DFT results

r2SCAN with HSE06 band edges run on TiIr/6H-SiC(0001̄) interface (remark: this method failed its lab check) finished: electron barrier = 0.82 eV, hole barrier = 2.09 eV
r2SCAN with hybrid band edges run on interface between HfO₂ and AlGaAs₂ (remark: a learned potential made the glass; this method failed its lab check) finished: electron barrier = 1.353 eV, hole barrier = 3.142 eV
r2SCAN with HSE06 band edges run on HfW₂/ZnO(0001̄) interface (remark: this method failed its lab check) finished: electron barrier = -0.03 eV, hole barrier = 2.53 eV
r2SCAN with HSE06 band edges run on RhBi/AlN(0001) interface (remark: this method failed its lab check) finished: electron barrier = 1.94 eV, hole barrier = 3.66 eV
r2SCAN+rVV10 with HSE06 band edges run on film of Cr(110) on β-gallia-type Al₂O₃(100) finished: electron barrier = 2.36 eV
r2SCAN+rVV10 with HSE06 band edges run on cubic LaSe(100)/tetragonal CaHI(001) Schottky contact (remark: this method failed a lab check: a barrier's change between two metals on one substrate) finished: electron barrier = 0.130 eV, hole barrier = 3.78 eV
r2SCAN with HSE06 band edges run on VIr/Cd₂SeTe(001) interface (remark: this method failed its lab check) finished: electron barrier = 0.34 eV, hole barrier = 0.76 eV
r2SCAN+rVV10 with HSE06 band edges run on cubic TaC(100)/rhombohedral LaCuO₂(011̄2) Schottky contact (remark: this method failed a lab check: a barrier's change between two metals on one substrate) finished: electron barrier = 1.12 eV, hole barrier = 2.69 eV
r2SCAN+rVV10 with HSE06 band edges run on cubic Au(100)/cubic LiF(100) Schottky contact (remark: this method failed a lab check: a barrier's change between two metals on one substrate) finished: electron barrier = 6.65 eV, hole barrier = 5.20 eV
r2SCAN with HSE06 band edges run on PtSi/Si(110) interface, with interfacial Ir (remark: this method failed its lab check) finished: electron barrier = 0.72 eV, hole barrier = 0.40 eV
r2SCAN+rVV10 with HSE06 band edges run on P21/m Ta2Se3(10-1) on Pnma SrCaSi(100) (remark: this method failed a lab check: a barrier's change between two metals on one substrate) finished: electron barrier = 0.73 eV, hole barrier = 0.11 eV
r2SCAN with hybrid band edges run on interface between Ga₀.₈B₀.₂O₁.₀₉N₀.₂₇ and 4H-SiC (remark: a learned potential made the glass; this method failed a lab check: barrier for electrons) finished: electron barrier = -0.427 eV
r2SCAN with HSE06 band edges run on VRh/ZnO(0001̄) interface (remark: this method failed its lab check) finished: electron barrier = -0.24 eV, hole barrier = 2.74 eV
r2SCAN+rVV10 with HSE06 band edges run on tetragonal TaO₂(100)/monoclinic Mg₃P₂O₈(011) Schottky contact (remark: this method failed a lab check: a barrier's change between two metals on one substrate) finished: electron barrier = 2.78 eV, hole barrier = 4.47 eV
r2SCAN with HSE06 band edges run on Al/InGaP₂(110) interface (remark: this method failed a lab check: a barrier's change between two contacts on one III–V crystal; this method failed a lab check: a barrier's change between two nitrides or other such compounds on Si or Ge) finished: electron barrier = 0.832 eV, hole barrier = 0.901 eV
r2SCAN+rVV10 with HSE06 band edges run on cubic Al(110)/orthorhombic RuSb₂(110) Schottky contact (remark: this method failed a lab check: a barrier's change between two metals on one substrate) finished: electron barrier = -0.0439 eV, hole barrier = 0.566 eV
r2SCAN+rVV10 with HSE06 band edges run on hexagonal WC(101̄0)/hexagonal BeO(112̄0) Schottky contact (remark: this method failed a lab check: a barrier's change between two metals on one substrate) finished: electron barrier = 5.00 eV, hole barrier = 4.60 eV
r2SCAN+rVV10 with HSE06 band edges run on Nb(110) on BaF2(110) (fluorite structure) finished: electron barrier = 2.34 eV
r2SCAN+rVV10 with HSE06 band edges run on tetragonal Nb₃Si(120)/cubic Si(100) Schottky contact (remark: this method failed a lab check: a barrier's change between two metals on one substrate) finished: electron barrier = 0.49 eV, hole barrier = 0.62 eV
r2SCAN+rVV10 with HSE06 band edges run on Cmcm ZrSi2(001) on Pnnm InS(010), fit 3 (remark: this method failed a lab check: a barrier's change between two metals on one substrate) finished: electron barrier = 0.804 eV, hole barrier = 1.08 eV
r2SCAN with hybrid band edges run on interface between Dy₀.₈Zn₀.₂O₁.₄ and InP (remark: a learned potential made the glass; this method failed its lab check; 4f levels left out) finished: electron barrier = 1.962 eV, hole barrier = 1.799 eV
r2SCAN with HSE06 band edges run on Pt3Pb on ZnO(10-10) (remark: this method failed its lab check) finished: electron barrier = 0.19 eV, hole barrier = 2.31 eV
r2SCAN with HSE06 band edges run on MgEr/Ge(111) interface (remark: this method failed its lab check; 4f levels left out) finished: electron barrier = 0.50 eV, hole barrier = 0.16 eV
r2SCAN+rVV10 with HSE06 band edges run on trigonal Ta₂C(011̄1)/tetragonal ZrSiO₄(110) Schottky contact (remark: this method failed a lab check: a barrier's change between two metals on one substrate) finished: electron barrier = 1.47 eV, hole barrier = 5.02 eV
r2SCAN with HSE06 band edges run on V/In₂AsP(001) interface (remark: this method failed a lab check: a barrier's change between two contacts on one III–V crystal; this method failed a lab check: a barrier's change between two nitrides or other such compounds on Si or Ge) finished: electron barrier = 0.150 eV, hole barrier = 0.601 eV
r2SCAN with HSE06 band edges run on YSn₃/AlN(101̄0) interface (remark: this method failed its lab check) finished: electron barrier = 2.51 eV, hole barrier = 3.10 eV
r2SCAN with HSE06 band edges run on ScRh/AlN(0001) interface (remark: this method failed its lab check) finished: electron barrier = 2.74 eV, hole barrier = 2.86 eV
r2SCAN+rVV10 with HSE06 band edges run on hexagonal ZrB₂(112̄0)/orthorhombic ZrO₂(100) Schottky contact (remark: this method failed a lab check: a barrier's change between two metals on one substrate) finished: electron barrier = 1.51 eV, hole barrier = 4.00 eV
r2SCAN with hybrid band edges run on amorphous SiO2 on InAlAs2 (remark: a learned potential made the glass; this method failed its lab check) finished: electron barrier = 3.453 eV, hole barrier = 5.015 eV
HSE run on NiGe/Ge interface with NiGe(212) ∥ Ge(001) (remark: an idealized interface; the same calculation in r2SCAN failed its lab check) finished: electron barrier = 0.61 eV, hole barrier = 0.13 eV
r2SCAN+rVV10 with HSE06 band edges run on 1L PtS₂ in contact with Ni(100) (remark: this method failed a lab check: a barrier's change between two contacts, against spectra) finished: electron barrier = 1.209 eV, hole barrier = 1.441 eV
r2SCAN+rVV10 with HSE06 band edges run on P6/mmm TiB2(10-11) on F-43m CdSe(110) (remark: this method failed a lab check: a barrier's change between two metals on one substrate) finished: electron barrier = -0.39 eV, hole barrier = 1.78 eV